Calculated properties

DFT (r2SCAN) gives monoclinic AgAuBa$_2$Zn [P2$_1$/m] an electric field gradient (EFG) V$_{zz}$ at silver nuclei of 7.13 ×10²¹ V/m², an electric field gradient (EFG) V$_{zz}$ at zinc nuclei of 2.01 ×10²¹ V/m², a quadrupole asymmetry parameter for zinc of 0.00, a Zn NQCC (absolute value) of 5.94 MHz and a highest Zn NQR frequency of 1.78 MHz. DFT (r2SCAN) predicts that orthorhombic Cr$_3$V$_2$W [Cmmm] has a G of 75.8 GPa, an E-modulus of 198 GPa, a Poisson's ratio ν of 0.31, a volumetric mass density of 9.38 g/cm^3, a K of 169 GPa and a Ranganathan–Ostoja-Starzewski anisotropy index of 0.81. r2SCAN+rVV10 predicts that tetragonal Br$_2$Mg [P4$_2$/nmc] has an E$_f$ of -1.61 eV/atom. When Br2Mg (CdI2 type, P-3m1) is measured, the formation enthalpy is -123.7 kcal/mol, or -1.788 eV/atom (298 K). r2SCAN+rVV10 gives a film of ferroelectric orthorhombic HfO$_2$(210) on tetragonal Mo$_2$N(101), which rearranged (remark: an idealized interface; this method failed its lab check) a static (relaxed-ion) inverse interfacial capacitance of 0.4 m²/F and an excess equivalent oxide thickness Δt$_{eq}$ with ions relaxed in the field of 0.1 Å. r2SCAN+rVV10 gives monoclinic BiCaCuSe$_3$ [P2$_1$/m] a minimum copper–selenium bond distance d$_{min}$ of 2.47 Å, a minimum bismuth–selenium bond distance d$_{min}$ of 2.90 Å and a minimum calcium–selenium bond distance d$_{min}$ of 3.02 Å. DFT (r2SCAN) predicts that willemite-type GeO$_4$Zn$_2$ (for T = 300 K) has a phonon thermal conductivity of 4.8 W m⁻¹ K⁻¹, an isotopically pure lattice thermal conductivity of 4.8 W m⁻¹ K⁻¹, a lattice thermal conductivity κ$_L$ for 100 nm grains of 3.3 W m⁻¹ K⁻¹, a lattice thermal diffusivity α$_L$ of 2.0 mm²/s, a ρc_v of 2.35 MJ/(m³ K) and a heat-capacity-weighted anharmonic linewidth (% of frequency) of 1.8. DFT (r2SCAN) gives tetragonal SrZn$_{12}$ [I4/mmm] an electric field gradient (EFG) V$_{zz}$ at strontium nuclei of 1.70 ×10²¹ V/m², a quadrupole asymmetry parameter for strontium of 0.00, a Sr NQCC (absolute value) of 12.6 MHz and a highest Sr NQR frequency of 2.10 MHz. DFT (r2SCAN) predicts that La8Ir4Pt [C2/m] has a Drude plasma frequency of 2.54 eV, a square root of the mean-square Fermi velocity of 3.14 ×10⁵ m/s, a ρ·λ of 25.9 ×10⁻¹⁶ Ω m², a plasma frequency along the direction where it is lowest of 2.31 eV, a highest plasma frequency ω$_p$ in any direction of 2.75 eV and a product of bulk resistivity and mean free path (ρ$_{0λ}$) along the optimal axis of 23.1 ×10⁻¹⁶ Ω m². hybrid DFT (HSE06) predicts that Ti in place of Ni at the interface of NiGe(001) on Ge(001) (1.03×10¹⁴ per cm²) (remark: the contact is strongly strained; an idealized interface; the same calculation in r2SCAN failed its lab check) has a ΔE$_{seg}$ (NiGe bulk → interface) of -1.32 eV. HSE06 + SOC predicts that tetragonal As$_4$CdIn$_2$Si [I$\bar{4}$2m] has a σ/τ (undoped, 600 K) of 0.00035 ×10¹⁸ per Ω m s and a σ/τ (undoped, 900 K) of 0.015 ×10¹⁸ per Ω m s. r2SCAN+rVV10 predicts that CsAg2TiCl8 [P-1] has a 5p orbital population per Cs atom (occupied states) of 6.0, a VBM-referenced center of mass of the occupied Cs 5p partial DOS of -6.91 eV, a 4d orbital population per Ag atom (occupied states) of 9.7, a VBM-referenced center of mass of the occupied Ag 4d partial DOS of -2.84 eV, a 3d orbital population per Ti atom (occupied states) of 2.4 and a 3p orbital population per Cl atom (occupied states) of 5.5. r2SCAN+U+rVV10 shifted to the HSE06 gap predicts that trigonal CrCsI$_6$V [P312] has a computed absorption onset relative to the band gap of 0.03 eV, a lowest photon energy with direct absorption coefficient α$_{dir}$ ≥ 10 μm⁻¹ of 2.49 eV, an absorption coefficient at 589 nm from direct transitions of 1.2 per μm and an ideal PCE at 0.5 μm absorber thickness (direct transitions only) of 22.9 %.